crystal  space group  functional  remark  result
Cs2HgO2  I4/mmm  DFT-r2SCAN  -  volume of the unit cell 284.2 Å³; number of formula units Z 2; volume per atom 28.42 Å³
InScB2N4  I-42m  DFT-r2SCAN  -  volume of the unit cell (16 atoms) 155.5 Å³
HfGaS2  R-3m  optB88-vdW  -  volume of the unit cell (hexagonal axes, 12 atoms) 289.3 Å³
PbSnS3  Cmcm  HSE12+SOC  -  volume of the unit cell 475.6 Å³; number of formula units Z 4
KInS2  I4/mcm  HSEsol  -  volume of the unit cell (16 atoms) 395.2 Å³; volume per atom 24.70 Å³
Zr2AsPSe2  P-4m2  DFT-r2SCAN  -  volume of the unit cell 115.3 Å³; number of atoms in the cell 6; volume per atom 19.21 Å³
Au2NiAg  F-43m  DFT-PBE  -  volume of the unit cell 260.3 Å³; number of formula units Z 4
U5O13  Pmmm  r²SCAN+U  -  volume of the unit cell (Z = 1) 322.9 Å³
Sb4SeS  P3m1  DFT (LDA)  -  volume of the unit cell 314.5 Å³; number of formula units Z 2
RuCo2NiSi8  C2/m  DFT-PBEsol  -  volume of the unit cell 317.7 Å³; number of atoms in the cell 24
K3Cr4F12  R-3m  r²SCAN+U  -  volume of the unit cell (hexagonal axes, Z = 3) 819.1 Å³
CoNiSn3  P-3m1  DFT-r2SCAN  -  volume of the unit cell 185.0 Å³; number of atoms in the cell 10
Na5H4F  R-3m  DFT-PBEsol  -  volume of the unit cell (hexagonal axes) 402.2 Å³; number of formula units Z 3
SrAl2HfO6  R32  SevenNet-0 (machine-learned potential)  -  volume of the unit cell (hexagonal axes, Z = 3) 312.5 Å³
C10H10F6IN2P  C2/m  rVV10  -  volume of the unit cell 708.2 Å³; number of atoms in the cell 60
Sn4Se3S  Pm-3m  optB88-vdW  -  volume of the unit cell 224.0 Å³; number of formula units Z 1
HfZr4N5  I4/m  PET-OMat-S (machine-learned potential)  -  volume of the unit cell 240.8 Å³; number of formula units Z 2
Cu2AlGaO4  P-6m2  AM05  -  volume of the unit cell 167.2 Å³; number of formula units Z 2
SrCdIn2Sn  I4mm  DFT-r2SCAN  -  volume of the unit cell 289.0 Å³; number of atoms in the cell 10
GaAlSb2  P3m1  RPBE  -  volume of the unit cell 123.6 Å³; number of formula units Z 1; volume per atom 30.90 Å³
ReO3-type ScF3  -  DFT (LDA)  -  volume of the unit cell (4 atoms) 62.59 Å³
ordered YAl0.5In0.5N2  Pmm2  WC  -  volume of the unit cell (8 atoms) 99.79 Å³; volume per atom 12.47 Å³
Mg2CdS2Se  Cmc21  MS-PBEl  -  volume of the unit cell 604.3 Å³; number of formula units Z 4
Co2NiPtAl4  Pmm2  DFT-r2SCAN  doubtful  volume of the unit cell (8 atoms) 99.19 Å³